First-principles data

## wurtzite CdSe in P63mc, temperature: 300, grain: 50
r2SCAN+rVV10 results
κL along the highest-κ direction at room temperature (r2SCAN, BTE): 5.48 W/m·K
directionally averaged lattice thermal conductivity κl at room temperature for a monoisotopic composition (Peierls–Boltzmann equation, r2SCAN): 5.27 W/m·K
Γ_4ph/Γ_total of heat-carrying phonons at room temperature (r2SCAN, BTE): 45 %
κ-weighted median phonon MFP (r2SCAN, BTE, 300 K): 70.0 nm
fraction of lattice thermal conductivity κL retained in 50 nm grains at room temperature in r2SCAN with van der Waals interactions: 46 %

## Ba₃HfSiSe₇ in P6₃, No. 173, temperature: 300
r2SCAN+rVV10 results
κL along the highest-κ direction at room temperature (r2SCAN, BTE): 1.48 W/m·K
directionally averaged lattice thermal conductivity κl at room temperature for a monoisotopic composition (Peierls–Boltzmann equation, r2SCAN): 0.91 W/m·K
Γ_4ph/Γ_total of heat-carrying phonons at room temperature (r2SCAN, BTE): 11 %
κ-weighted median phonon MFP (r2SCAN, BTE, 300 K): 16.2 nm
a-axis lattice thermal conductivity at room temperature (r2SCAN, phonon BTE): 0.59 W/m·K
phonon thermal conductivity along b at room temperature from r²SCAN Boltzmann transport calculations: 0.59 W/m·K

## LuSF in Pnma, No. 62, temperature: 300
r²SCAN results
κL along the highest-κ direction at room temperature (r2SCAN, BTE): 5.10 W/m·K
minimum over directions of the lattice thermal conductivity κl at room temperature from r2SCAN Boltzmann transport: 2.98 W/m·K
ratio of largest to smallest principal lattice thermal conductivity at room temperature from the phonon Boltzmann equation at the r²SCAN level: 1.71
directionally averaged lattice thermal conductivity κl at room temperature for a monoisotopic composition (Peierls–Boltzmann equation, r2SCAN): 4.12 W/m·K
mean relative phonon linewidth at room temperature (r2SCAN): 2.4 %
coherence fraction κC/(κP + κC) at room temperature from r2SCAN BTE calculations: 5 %

## Cs2VSbO6 in P21/m, temperature: 300
r²SCAN results
κL along the highest-κ direction at room temperature (r2SCAN, BTE): 2.16 W/m·K
minimum over directions of the lattice thermal conductivity κl at room temperature from r2SCAN Boltzmann transport: 0.46 W/m·K
ratio of largest to smallest principal lattice thermal conductivity at room temperature from the phonon Boltzmann equation at the r²SCAN level: 4.73
directionally averaged lattice thermal conductivity κl at room temperature for a monoisotopic composition (Peierls–Boltzmann equation, r2SCAN): 1.11 W/m·K
mean relative spectral width of the phonon modes at room temperature from Boltzmann transport theory at the r²SCAN level: 6.2 %
coherence fraction κC/(κP + κC) at room temperature from r2SCAN BTE calculations: 22 %

## layered LiRhO₂ in R-3m, No. 166, temperature: 300
r²SCAN results
κL along the highest-κ direction at room temperature (r2SCAN, BTE): 8.19 W/m·K
directionally averaged lattice thermal conductivity κl at room temperature for a monoisotopic composition (Peierls–Boltzmann equation, r2SCAN): 6.44 W/m·K
Γ_4ph/Γ_total of heat-carrying phonons at room temperature (r2SCAN, BTE): 32 %
κ-weighted median phonon MFP (r2SCAN, BTE, 300 K): 8.1 nm
r2SCAN isotope effect P = (κ_pure − κ_nat)/κ_nat on the lattice thermal conductivity at room temperature: 0.4 %

## NaLuO₂ in R-3m, No. 166, temperature: 300
r²SCAN results
κL along the highest-κ direction at room temperature (r2SCAN, BTE): 13.82 W/m·K
minimum over directions of the lattice thermal conductivity κl at room temperature from r2SCAN Boltzmann transport: 5.08 W/m·K
ratio of largest to smallest principal lattice thermal conductivity at room temperature from the phonon Boltzmann equation at the r²SCAN level: 2.72
directionally averaged lattice thermal conductivity κl at room temperature for a monoisotopic composition (Peierls–Boltzmann equation, r2SCAN): 10.91 W/m·K
mean relative spectral width of the phonon modes at room temperature from Boltzmann transport theory at the r²SCAN level: 2.4 %
coherence fraction κC/(κP + κC) at room temperature from r2SCAN BTE calculations: 2 %

## Cs₂Cu₂SnS₄ in C2, No. 5, temperature: 300
r²SCAN results
κL along the highest-κ direction at room temperature (r2SCAN, BTE): 0.67 W/m·K
directionally averaged lattice thermal conductivity κl at room temperature for a monoisotopic composition (Peierls–Boltzmann equation, r2SCAN): 0.43 W/m·K
mean relative phonon linewidth at room temperature (r2SCAN): 5.8 %
r2SCAN coherence fraction κC/(κP + κC) at room temperature: 26 %
Γ_4ph/Γ_total of heat-carrying phonons at room temperature (r2SCAN, BTE): 19 %
κ-weighted median phonon MFP (r2SCAN, BTE, 300 K): 6.9 nm

## LiTcN₂ in P6₃/mmc, No. 194, temperature: 300
r²SCAN results
κL along the highest-κ direction at room temperature (r2SCAN, BTE): 75.37 W/m·K
lattice thermal conductivity along the least conductive direction at room temperature (r2SCAN): 15.97 W/m·K
κL,max/κL,min (r2SCAN, 300 K): 4.7
directionally averaged lattice thermal conductivity κl at room temperature for a monoisotopic composition (Peierls–Boltzmann equation, r2SCAN): 56.51 W/m·K
mean relative phonon linewidth at room temperature (r2SCAN): 0.9 %
coherence fraction κC/(κP + κC) at room temperature from r2SCAN BTE calculations: 0.0 %